DFT results

We ran r2SCAN+rVV10 on C8H8N2O (P-1) and found that its E_hull is 171 meV/atom, its cohesive energy Ec is 5.04 eV per atom and its density is 1.47 g cm⁻³.
We ran r²SCAN on BiZnF5 (P21/c) and found that its E_hull is 63 meV/atom, its cohesive energy Ec is 3.70 eV per atom, its density is 6.17 g cm⁻³ and its formation energy per atom including spin-orbit coupling is -2.458 eV per atom.
We ran r²SCAN on RbRhSe2 (R-3m) and found that its E_hull is 0.0 meV/atom, its cohesive energy Ec is 3.65 eV per atom and its density is 5.97 g cm⁻³.
We ran r²SCAN on CaSi(BO3)2 (R-3) and found that its E_hull is 68 meV/atom, its cohesive energy Ec is 6.52 eV per atom and its density is 3.27 g cm⁻³.
When weberite Cd2Sb2O7 is calculated with r²SCAN, the E_hull is 12 meV/atom, the cohesive energy Ec is 4.00 eV per atom, the density is 7.04 g cm⁻³ and the formation energy per atom including spin-orbit coupling is -1.527 eV per atom.
When YB (R-3m) is calculated with r2SCAN+rVV10, the E_hull is 60 meV/atom, the cohesive energy Ec is 5.75 eV per atom and the density is 4.85 g cm⁻³.
When Cs3Ca2PaSe6 (C2/m) is calculated with r2SCAN+rVV10, the E_hull is 0.0 meV/atom, the cohesive energy Ec is 4.36 eV per atom, the density is 4.99 g cm⁻³ and the formation energy per atom including spin-orbit coupling is -1.876 eV per atom.
We ran r²SCAN on Li2MgGeO4 (Pmn21) and found that its E_hull is 0.0 meV/atom, its cohesive energy Ec is 4.87 eV per atom and its density is 3.38 g cm⁻³.
We ran r²SCAN on double perovskite Sr2SmNbO6 (remark: 4f levels left out) and found that its E_hull is 0.0 meV/atom and its density is 5.88 g cm⁻³.
We ran r2SCAN+rVV10 on LiSrBi (Pnma) and found that its E_hull is 0.0 meV/atom, its cohesive energy Ec is 3.05 eV per atom, its density is 5.88 g cm⁻³ and its formation energy per atom including spin-orbit coupling is -0.986 eV per atom.
We ran r2SCAN+U on Fe17O18 (P-1) and found that its E_hull is 32 meV/atom and its density is 5.67 g cm⁻³.
When Rb3Sr3IO8 (R-3m) is calculated with r²SCAN, the E_hull is 49 meV/atom, the cohesive energy Ec is 4.00 eV per atom, the density is 4.30 g cm⁻³ and the formation energy per atom including spin-orbit coupling is -1.890 eV per atom.
We ran r2SCAN+rVV10 on RaPb2I6 (C2/m) and found that its E_hull is 59 meV/atom, its cohesive energy Ec is 2.96 eV per atom, its density is 5.56 g cm⁻³ and its formation energy per atom including spin-orbit coupling is -1.053 eV per atom.
We ran r²SCAN on CsPaUO6 (Imma) and found that its E_hull is 7 meV/atom, its cohesive energy Ec is 6.63 eV per atom, its density is 6.45 g cm⁻³ and its formation energy per atom including spin-orbit coupling is -3.387 eV per atom.
We ran r2SCAN+rVV10 on Ba2SrIn2As4 (C2/m) and found that its E_hull is 14 meV/atom, its cohesive energy Ec is 3.72 eV per atom and its density is 5.51 g cm⁻³.
We ran r2SCAN+U on ZnFeNpO6 (P-31c) and found that its E_hull is 159 meV/atom and its density is 7.30 g cm⁻³.
We ran r2SCAN+rVV10 on CsBSe2 (C2/c) and found that its E_hull is 21 meV/atom, its cohesive energy Ec is 3.91 eV per atom and its density is 4.39 g cm⁻³.
We ran r2SCAN+rVV10 on Rb2TlYCl6 (P21/c) and found that its E_hull is 23 meV/atom, its cohesive energy Ec is 3.90 eV per atom, its density is 3.48 g cm⁻³ and its formation energy per atom including spin-orbit coupling is -2.262 eV per atom.
We ran r²SCAN on BaNb2O4 (Pbcm) and found that its E_hull is 44 meV/atom, its cohesive energy Ec is 6.60 eV per atom and its density is 6.42 g cm⁻³.
When Li2Al2Si3O10·2H2O (Fdd2) is calculated with r²SCAN, the E_hull is 16 meV/atom, the cohesive energy Ec is 5.45 eV per atom and the density is 2.19 g cm⁻³.
We ran r2SCAN+rVV10 on Hg2ZnF8 (P-1) and found that its E_hull is 35 meV/atom, its cohesive energy Ec is 2.57 eV per atom, its density is 7.10 g cm⁻³ and its formation energy per atom including spin-orbit coupling is -1.642 eV per atom.
When Rb2AgSb (Cmcm) is calculated with r2SCAN+rVV10, the E_hull is 0.0 meV/atom, the cohesive energy Ec is 2.37 eV per atom, the density is 4.51 g cm⁻³ and the formation energy per atom including spin-orbit coupling is -0.466 eV per atom.
When MnTiS4 (P2/m) is calculated with r2SCAN+rVV10, the E_hull is 32 meV/atom, the cohesive energy Ec is 4.57 eV per atom and the density is 3.33 g cm⁻³.
When Na2TlFeF6 (R3) is calculated with r2SCAN+U, the E_hull is 55 meV/atom, the density is 4.63 g cm⁻³ and the formation energy per atom including spin-orbit coupling is -2.629 eV per atom.
We ran r2SCAN+U on LiU2O6 (Pnn2) and found that its E_hull is 69 meV/atom and its density is 7.47 g cm⁻³.
We ran r2SCAN+rVV10 on Rb3NdTb2Se6 (C2/m) (remark: 4f levels left out) and found that its E_hull is 2 meV/atom and its density is 5.34 g cm⁻³.
When V2P4S13 (P-1) is calculated with r2SCAN+rVV10, the E_hull is 0.0 meV/atom, the cohesive energy Ec is 3.89 eV per atom and the density is 2.41 g cm⁻³.
We ran r²SCAN on CaPd2F6 (C2/c) and found that its E_hull is 107 meV/atom, its cohesive energy Ec is 3.98 eV per atom and its density is 4.44 g cm⁻³.
When K2MnPo2 (Ibam) is calculated with r2SCAN+rVV10, the E_hull is 0.0 meV/atom, the cohesive energy Ec is 2.91 eV per atom, the density is 4.83 g cm⁻³ and the formation energy per atom including spin-orbit coupling is -0.787 eV per atom.
When Ga2Se2S (Cc) is calculated with r²SCAN, the E_hull is 4 meV/atom, the cohesive energy Ec is 3.47 eV per atom and the density is 4.48 g cm⁻³.
We ran r²SCAN on CdTcO4Cl (C2/m) and found that its E_hull is 10 meV/atom, its cohesive energy Ec is 4.31 eV per atom and its density is 3.63 g cm⁻³.
When K3SbSe3 (P213) is calculated with r2SCAN+rVV10, the E_hull is 0.0 meV/atom, the cohesive energy Ec is 3.08 eV per atom, the density is 3.45 g cm⁻³ and the formation energy per atom including spin-orbit coupling is -1.128 eV per atom.